{"compound": "orthorhombic scandium tantalum nitride (Sc4TaN5)", "space_group": "Immm", "method": "r2SCAN", "K0 [GPa]": 242}